Simulation summary

crystal  symmetry  theory  quadrupole coupling size (Mg) [MHz]  highest NQR line (Mg) [MHz]
SrMgPt  P-62m  r²SCAN  3.48  0.962